DFT results

Mn2Pr4As5 in P-3m1 by r2SCAN meta-GGA -> largest spin moment within a sphere without 4f moments 4.00 μB